First-principles data

Calculations on holes in DyAuGe (P63mc) with HSE06 yield a (S²σ/τ)_max at room temperature of 1.0 ×10¹⁰ W/(m K² s), a (S²σ/τ)_max at T = 600 K of 4.5 ×10¹⁰ W/(m K² s) and a (S²σ/τ)_max at T = 900 K of 10 ×10¹⁰ W/(m K² s).
Calculations on Ir2Ni15Y2 (#166) with r2SCAN yield a total magnetic moment per atom of 0.50 μB per atom.
Calculations on Ca9In3N2 (#164) with r2SCAN yield a B_0 of 39 GPa.
With r2SCAN, we obtain for Ag2FeZr6 (#189) an elastic shear modulus of 29.0 GPa, a Young's modulus of elasticity of 79.5 GPa, a Poisson ratio (ν) of 0.37, a ρ_calc of 7.41 g/cm^3, a K of 103 GPa and an elastic anisotropy index Aᵁ of 0.01.